Computed values

With r2SCAN+rVV10, we obtain for defect chalcopyrite Ga<sub>2</sub>HgSe<sub>4</sub> a F<sub>vib</sub>(50 K) of 26 meV/atom, a F<sub>vib</sub>(100 K) of 20 meV/atom, a F<sub>vib</sub>(200 K) of -4 meV/atom, a F<sub>vib</sub>(298 K) of -40 meV/atom, a F<sub>vib</sub>(600 K) of -191 meV/atom and a F<sub>vib</sub>(1000 K) of -452 meV/atom.
With r2SCAN+U, we obtain for FeMg<sub>30</sub>O<sub>32</sub>Zn (P4/mmm, no. 123) a F<sub>vib</sub>(50 K) of 73 meV/atom, a F<sub>vib</sub>(100 K) of 73 meV/atom, a F<sub>vib</sub>(200 K) of 68 meV/atom, a F<sub>vib</sub>(298 K) of 57 meV/atom, a F<sub>vib</sub>(600 K) of -11 meV/atom and a F<sub>vib</sub>(1000 K) of -157 meV/atom.
Calculations on Br<sub>2</sub>Hg<sub>3</sub>Te<sub>2</sub> (I2<sub>1</sub>3, no. 199) with r2SCAN+rVV10 yield a F<sub>vib</sub>(50 K) of 11 meV/atom, a F<sub>vib</sub>(100 K) of 0.0 meV/atom, a F<sub>vib</sub>(200 K) of -39 meV/atom, a F<sub>vib</sub>(298 K) of -90 meV/atom, a F<sub>vib</sub>(600 K) of -291 meV/atom and a F<sub>vib</sub>(1000 K) of -618 meV/atom.
With r2SCAN+rVV10, we obtain for Hg<sub>3</sub>Rb<sub>2</sub>Se<sub>4</sub> (Ibam, no. 72) a F<sub>vib</sub>(50 K) of 14 meV/atom, a F<sub>vib</sub>(100 K) of 3 meV/atom, a F<sub>vib</sub>(200 K) of -34 meV/atom, a F<sub>vib</sub>(298 K) of -82 meV/atom, a F<sub>vib</sub>(600 K) of -275 meV/atom and a F<sub>vib</sub>(1000 K) of -591 meV/atom.